At the HSE06 hybrid DFT level, Mg2Zn3SSe4 (No. 8) shows a ΔHf of -1.1 eV atom⁻¹.
According to r2SCAN meta-GGA, Nb5N4 (P1) has a ΔHf of -1.2 eV atom⁻¹.
According to r2SCAN meta-GGA, YbMgNi4 (F-43m) has a ΔHf of -0.3 eV atom⁻¹.
At the r2SCAN meta-GGA level, La2PtCu (P21/m) shows a ΔHf of -0.7 eV atom⁻¹.